DFT results

KMnBr₂Cl [P4/mmm] / r2SCAN+U+rVV10 / energy above hull (E_hull): 48 meV/atom / D_calc: 3.40 g/cc
NbI₂F₂ [Immm] / r2SCAN+rVV10 / computed electronic band gap: 1.94 eV
TaFe₄Pt [F4̄3m] / r²SCAN / density of electronic states at εF: 0.33 per eV per atom
BaYMgNbO₆ [P1] / r2SCAN shifted to the HSE06 gap / optical absorption edge at 1 μm⁻¹ (direct transitions only): 5.17 eV / computed E_onset − Eg: 0.15 eV / optical absorption edge at 10 μm⁻¹ (direct transitions only): 5.37 eV / α at 589 nm (direct transitions only): 0.00 per μm / η_max of an ideal 0.5 μm thick solar cell (direct transitions only): 0.0 %
Li₄Ta₃NbO₁₂ [R3] / r²SCAN / enthalpy of formation: -2.91 eV atom⁻¹
Ni₂AuZn [I4/mmm], -0.75% equibiaxial strain in (001) / PBEsol+DMFT / computed electronic band gap: 0.00 eV
Rb₂TiW₃O₁₂ [C2] / r²SCAN / electron effective mass mn* (density of states): 5.8 m0 / NC (300 K): 3.5e+20 cm^-3 / energy separation to the next conduction band: 0.14 eV / hole effective mass: 3.4 m0 / valence-band density-of-states effective mass: 5.1 m0 / effective valence band density of states (300 K): 2.9e+20 cm^-3
Pt₂IrS₆ [C2/m] / r2SCAN+rVV10 / volume-normalized absorption cross section of a small nanosphere in water (400–700 nm): 9.5 μm²/μm³ / volume-normalized absorption cross section of a small nanosphere in water (700–1350 nm): 4.7 μm²/μm³
zinc-blende SiGe [F-43m], Sn on Ge's site next to interstitial H, an ordered alloy / HSE06 (remark: Sn_Ge–H_i(+1) can rearrange into a lower defect) / metastable transition level ε(0/+) measured from the VBM: 0.53 eV / metastable transition level ε(0/+) measured down from the CBM: 0.56 eV
C12H12BN8O4PbRe [P-1] / HSE06 / computed Eg (direct): 4.28 eV / computed band-gap energy (incl. SOC): 4.23 eV / computed minimum direct band gap with spin-orbit coupling: 4.23 eV
C₁₄H₁₉NO₃S [P1̄] / r2SCAN+rVV10 / C 2p electron count per atom (filled states): 2.9 / C 2p-band center vs. VBM (occupied states): -5.28 eV / H 1s electron count per atom (filled states): 0.7 / H 1s-band center vs. VBM (occupied states): -5.75 eV / O 2p electron count per atom (filled states): 4.6 / O 2p-band center vs. VBM (occupied states): -4.32 eV
K₂LiNpSe₄ [P2/m] / HSE06 / computed electronic band gap: 0.98 eV